First-principles data

At the r²SCAN level, Al2PAs (space group Pmn21) shows a volume of the conventional unit cell of 173.1 Å³ and a number of formula units Z of 2.
According to PBEsol, Be2CdZnTe4 (space group P3m1) has a volume of the conventional unit cell (8 atoms) of 211.3 Å³.